Computed values

ZrTiTa2Co2 in Cmmm, 1 + 1 superlattice; DFT (r2SCAN); energy of formation -0.17 eV/atom
monoclinic germanium monophosphide; DFT (PBE); energy of formation -0.02 eV/atom; vs experiment: formation enthalpy = -21 kJ/mol (298.15 K)
chalcopyrite ZnSiP2 in I-42d; DFT (r2SCAN); energy of formation -0.40 eV/atom; vs experiment: formation enthalpy = -123.9 kJ/mol
Mo2Re2S5Te3 in P3m1; rVV10; energy of formation -0.35 eV/atom
Cr2Nb3Ru in No. 123; DFT (r2SCAN); energy of formation -0.05 eV/atom
DyHfIN2 in No. 156; DFT (r2SCAN); energy of formation -1.77 eV/atom
Au2CdSe4Si in No. 121; rSCAN; energy of formation -0.28 eV/atom
GeSc2SiTe6 in No. 146; MACE-MPA-0+D3(BJ) (machine-learned potential); energy of formation -0.66 eV/atom
Fe2NiY in No. 166; DFT (r2SCAN); energy of formation -0.09 eV/atom
La28Pd11Pt in No. 8; DFT (r2SCAN); energy of formation -0.56 eV/atom
Ga3Ru in No. 136; DFT (r2SCAN); energy of formation -0.40 eV/atom
AsO4P in No. 63; OFR2; energy of formation -1.63 eV/atom
Fe8TiW3 in No. 156; DFT (r2SCAN); energy of formation 0.08 eV/atom
Ca2Pd4SnGeSi2 in P4mm, 1 + 1 superlattice; rMS-RPBEl (remark: doubtful: it includes the strain energy of another functional's geometry); energy of formation -0.73 eV/atom
Al3Nb2V in No. 12; DFT (PBEsol); energy of formation -0.26 eV/atom
Cl2CsISn in No. 11; r2SCAN+rVV10; energy of formation -1.49 eV/atom
H6K2Zr in No. 189; WC; energy of formation -0.47 eV/atom
AgPtS2Sb in No. 36; DFT (r2SCAN); energy of formation -0.38 eV/atom
FeO5PZn in No. 9; r2SCAN+U; energy of formation -2.07 eV/atom
H4K2LiRb in No. 63; DFT (r2SCAN); energy of formation -0.29 eV/atom
B2La3Pt13 in No. 191; DFT (r2SCAN); energy of formation -0.86 eV/atom
VPd8 in I4/mmm; DFT (r2SCAN); energy of formation -0.17 eV/atom
SrLaGaO4 (strontium lanthanum gallate) in No. 63; DFT (r2SCAN); energy of formation -2.98 eV/atom
K2MnTe2 in Ibam; r2SCAN+rVV10; energy of formation -1.07 eV/atom
Al2CNNb4 in No. 162; DFT (PBEsol); energy of formation -0.73 eV/atom
Ga4PtZn3 in No. 123; hybrid DFT (HSE06); energy of formation -0.10 eV/atom
Ba2NiO6Sb in No. 225; r2SCAN+U; energy of formation -2.16 eV/atom
CuNa2PS4 in No. 121; hybrid DFT (HSE06); energy of formation -0.70 eV/atom
C15H16N2O3S in No. 2; r2SCAN+rVV10; energy of formation -0.20 eV/atom
NpRb2S6Sc2 in No. 12; r2SCAN+rVV10; energy of formation -1.99 eV/atom
H12Mg5Re2 in No. 166; DFT (r2SCAN); energy of formation -0.28 eV/atom
Ba4CaO12Sb3 in No. 229; DFT (r2SCAN); energy of formation -2.46 eV/atom